Simulation summary

[r2SCAN] Ca2Rh5GaP2 (space group P4/mbm): cell volume = 312.6 Å³, number of formula units Z = 2, volume per atom = 15.63 Å³
[HSE06] AuPt2 (space group #227): cell volume = 406.5 Å³, number of atoms in the cell = 24, volume per atom = 16.94 Å³